First-principles data

InAsSe3 (#12) by r2SCAN + spin-orbit coupling (remark: The undoped crystal's own electrons and holes change the coefficient by 10 μV/K or more up to 10¹⁹ per cm³ at 600 K and up to 10²⁰ at 900 K, and the second set's often at heavier doping and lower temperature too. Those values, of which some even have their sign reversed, hang on the gap, and on giving electrons and holes the same relaxation time. r2SCAN usually makes a gap too narrow. HSE06 gives these bands a gap of 0.87 eV) => S (undoped, 300 K) -292 μV K⁻¹, S (undoped, 900 K) -127 μV K⁻¹
GaAs, Si migration by the vacancy mechanism, zinc-blende, on Ga's site, paired with a vacancy of Ga, charge -2 by CCSD(T) embedded in RPA+ (remark: this method missed its lab check) => 3D migration barrier 2.45 eV
LaCeO2Br2 (P4mm) by r2SCAN+rVV10 => electron effective mass 4.40 m0
CdPd2Dy2 (#127) by r²SCAN => elastic constant C11 125 GPa, elastic constant C12 74.8 GPa, elastic constant C13 74.1 GPa, elastic constant C33 118 GPa, elastic constant C44 37.1 GPa, elastic constant C66 39.5 GPa